With HSE, we obtain for PbBiO(AsO4) (C2/m) an electronic permittivity of 4.44, a refractive index of 2.11, a birefringence of 0.102, a reflectance below the gap of 0.127 and an electronic polarisability of 15.4 Å³ per formula unit.